{"formula": "LaNi2Zn5", "sg": "#71", "xc": "DFT-r2SCAN", "reflectance (450 nm) [%]": 57, "reflectance (550 nm) [%]": 59, "reflectance (633 nm) [%]": 67, "reflectance (650 nm) [%]": 68}
{"formula": "Cd3ZnTe4", "sg": "#121", "case": "Te self-interstitial", "xc": "r²SCAN+rVV10 with HSE06 band edges", "transition level above valence band (+1/0) [eV]": 0.32, "transition level below conduction band (+1/0) [eV]": 1.39}
{"formula": "Ba2IrH5", "sg": "I4mm", "xc": "PET-OMAD-S (machine-learned potential)", "elastic constant C44 [GPa]": 17.53, "Poisson's ratio (Hill average)": 0.245, "longitudinal speed of sound in a polycrystal [km/s]": 3.266, "transverse speed of sound in a polycrystal [km/s]": 1.899, "elastic Debye temperature [K]": 249.9}
{"formula": "Y2TaN3O", "sg": "Immm", "case": "at 5 GPa", "xc": "DFT-HSE06", "longest distance from Y to its first shell of neighbours [Å]": 2.166, "change in volume [%]": -2.293}